Simulation summary

Crystal, Symmetry, Functional, Absorption of a small sphere in water (400 to 700 nm) [μm²/μm³], Absorption of a small sphere in water (700 to 1350 nm) [μm²/μm³]
LiYPb2, P4/mmm, DFT-r2SCAN, 20, 4.3
Zr2GeTe, R3m, DFT-r2SCAN, 14, 5.7
BaHg4F12, Im-3m, DFT-r2SCAN, 4.4, 42
La4BiPSe2, P2/m, r²SCAN+rVV10, 10, 16
Pt5ZnAl2, Cmmm, DFT-r2SCAN, 12, 3.2
Y2AgAl, P4/mmm, DFT-r2SCAN, 19, 5.0
ordered Sr0.5Ca0.5Ga, Cmcm, DFT-r2SCAN, 27, 7.4
LaPt2Al5, Immm, DFT-r2SCAN, 14, 5.7
Ca2FeRuB2, P-4m2, r²SCAN+rVV10, 24, 8.8
Ni2AlP, P21/c, DFT-r2SCAN, 15, 5.5
Ta2WCu, P4/mmm, DFT-r2SCAN, 12, 4.2
La3Ni2Al3, Cmcm, DFT-r2SCAN, 18, 5.1
Mg2Ir2Ge, P4/mbm, DFT-r2SCAN, 20, 4.8
Sr3Ir4Al4, I-43m, DFT-r2SCAN, 30, 7.1
Pt9InAl2, P4/mmm, DFT-r2SCAN, 10, 3.9
LaPdPtZn, R3m, DFT-r2SCAN, 17, 5.7
LaYAgAu, F-43m, DFT-r2SCAN, 29, 7.5
ScRh5In4, P4/mmm, DFT-r2SCAN, 18, 6.6
ZrSi, Pnma, DFT-r2SCAN, 14, 5.3
Y2Ni4GeSi3, P-4m2, DFT-r2SCAN, 21, 7.1
Hf2CuBi, P21/m, DFT-r2SCAN, 12, 6.5
Y2Au3Al4Sn, P-4m2, DFT-r2SCAN, 14, 6.6
Pt9ZnAl2, P4/mmm, DFT-r2SCAN, 11, 5.0
Y3Ag2Al9, Immm, DFT-r2SCAN, 11, 3.9